Crystal & Symmetry & Theory & Remark & Result \\
\hline
ScMnCo$_2$ & Fm$\bar{3}$m & r2SCAN meta-GGA & - & volume of the unit cell 211.8 Å³; number of atoms in the cell 16; volume per atom 13.24 Å³ \\
HfWTa$_2$Si$_4$ & Pm & PET-OMat-S (machine-learned potential) & - & volume of the unit cell 124.2 Å³; number of atoms in the cell 8 \\
Li6In5Sn & P3m1 & DFT (PBE) & - & volume of the unit cell 253.8 Å³; number of atoms in the cell 12; volume per atom 21.15 Å³ \\
Ba2FeSe3 & Pnma & r²SCAN+rVV10 & - & volume of the unit cell (24 atoms) 705.6 Å³ \\
RbSc13Ti6S32 & P2/m & DFT (PBEsol) & - & volume of the unit cell 1237 Å³; number of atoms in the cell 52 \\
RaAg$_2$SiS$_4$ & I222 & PET-MAD-S 1.6+D3(BJ) (machine-learned potential) & doubtful & volume of the unit cell (Z = 2) 379.4 Å³ \\
In$_3$Ga$_2$AsSb$_4$ & Imm2 & DFT (PBEsol) & - & volume of the unit cell (20 atoms) 617.4 Å³ \\
HfZr3N4 & Pm-3m & MS2 & - & volume of the unit cell 94.48 Å³; number of formula units Z 1 \\
K$_2$NaScF$_6$ & P4/mmm & DFT-LDA & - & volume of the unit cell 139.5 Å³; number of formula units Z 1 \\
In$_7$GaSe$_4$S$_4$ & P3m1 & HSE06+D3 & - & volume of the unit cell (16 atoms) 446.7 Å³ \\
Cd2ZnBeS4 & I-4 & r²SCAN+rVV10 & - & volume of the unit cell 325.9 Å³; number of formula units Z 2 \\
Ga$_3$PAs$_2$ & I$\bar{4}$m2 & MN15 & - & volume of the unit cell (Z = 2) 259.7 Å³ \\
Pb3SiGe4 & R3m & DFT (PBEsol) & - & volume of the unit cell (hexagonal axes, Z = 3) 656.2 Å³ \\
Co2Pt2N & I4/mmm & r2SCAN meta-GGA & - & volume of the unit cell 119.2 Å³; number of formula units Z 2 \\
Hf2PdNiSi4 & Pm & SCAN+rVV10 & - & volume of the unit cell (8 atoms) 121.2 Å³ \\
Sr$_2$ZrPbO$_6$ & Pm & HSE06 hybrid DFT & - & volume of the unit cell 190.0 Å³; number of atoms in the cell 10 \\
Pb$_4$Mg$_4$S$_7$Se & Cm & DFT (PBEsol) & - & volume of the unit cell 859.7 Å³; number of atoms in the cell 32; volume per atom 26.87 Å³ \\
LiCu2Mn6Te9 & Cm & DFT (PBEsol) & - & volume of the unit cell 987.5 Å³; number of atoms in the cell 36 \\
Sc$_4$CSeS$_2$ & I4/mmm & HSE06 hybrid DFT & - & volume of the unit cell (Z = 2) 273.3 Å³ \\
magnesium hydrogen sulfate & C2/c & HSE06+D3 & - & volume of the unit cell 627.1 Å³; number of formula units Z 4 \\
wurtzite CdSe & P63mc & MACE-MPA-0 (machine-learned potential) & - & volume of the unit cell 121.2 Å³; number of atoms in the cell 4 \\
Cu$_2$PO$_4$ & I$\bar{4}$2m & vdW-DF3-opt2 & - & volume of the unit cell (14 atoms) 165.6 Å³ \\
Ba$_2$MgSbAs & Cmc2$_1$ & r²SCAN+rVV10 & - & volume of the unit cell 696.0 Å³; number of formula units Z 4 \\
TiNb$_2$CN$_2$ & Cm & SevenNet-l3i5 (machine-learned potential) & - & volume of the unit cell 133.2 Å³; number of atoms in the cell 12 \\
Ba$_2$Sr$_3$SnS$_6$ & C2 & HSE06 hybrid DFT & - & volume of the unit cell (Z = 2) 696.1 Å³; volume per atom 29.00 Å³ \\
PSCl & P3m1 & PET-MAD-S 1.6+D3(BJ) (machine-learned potential) & - & volume of the unit cell (Z = 1) 61.30 Å³ \\
MnFe$_3$B$_2$ & Fmm2 & DFT-LDA & - & volume of the unit cell (Z = 4) 197.4 Å³ \\
Mg$_4$PoSe$_3$ & Pmn2$_1$ & r²SCAN+rVV10 & - & volume of the unit cell 453.0 Å³; number of atoms in the cell 16; volume per atom 28.31 Å³ \\
Ta$_2$TiVB$_4$ & P2/m & DFT (PBE) & - & volume of the unit cell (Z = 1) 91.03 Å³; volume per atom 11.38 Å³ \\
Rb$_4$KNaAu$_2$O$_2$ & P4/mmm & CHGNet 0.3.0 (machine-learned potential) & - & volume of the unit cell 317.2 Å³; number of formula units Z 1 \\
lead thiosilicate & Ama2 & r2SCAN meta-GGA & - & volume of the unit cell (28 atoms) 699.5 Å³ \\
TmCrTeO$_6$ & P$\bar{3}$1c & PBE+U & - & volume of the unit cell 223.2 Å³; number of atoms in the cell 18 \\